Computed values

Crystal	Symmetry	Theory	Result
BiSb₃Se₂Te₄	Cm	PET-OMat-S+D3(BJ) (machine-learned potential)	unit cell volume (20 atoms) 608.8 Å³
Si-I	-	WC	unit cell volume 163.4 Å³; number of atoms in the cell 8
BaCrSe3	P-1	r2SCAN+rVV10	unit cell volume (Z = 4) 546.2 Å³
Ta₂NbMoP₄	P3m1	AM05	conventional cell volume 120.4 Å³; number of formula units Z 1; volume per atom 15.05 Å³
K₃InCl₆	Fm3̄m	PET-MAD-S 1.6 (machine-learned potential)	conventional cell volume 1268 Å³; number of atoms in the cell 40
antifluorite Li₂Se	Fm3̄m	PET-OMAD-S (machine-learned potential)	conventional cell volume (Z = 4) 210.4 Å³
Na2CuAs	Cmcm	r2SCANh	unit cell volume (16 atoms) 331.7 Å³
alpha-NiS	P63/mmc	DFT (PBEsol)	unit cell volume 51.01 Å³; number of formula units Z 2
SrZn₂Sn₂	P2₁/m	HSE06 hybrid DFT	unit cell volume 247.0 Å³; number of atoms in the cell 10
Ta₂O₄TeI	Cm	r2SCAN meta-GGA	volume of the unit cell 658.2 Å³; number of atoms in the cell 32
SrLaAgBr6	P-6	r2SCAN meta-GGA	unit cell volume (9 atoms) 261.3 Å³; volume per atom 29.03 Å³
CsPbI₂Br	Pnma	optB88-vdW	unit cell volume 900.0 Å³; number of atoms in the cell 20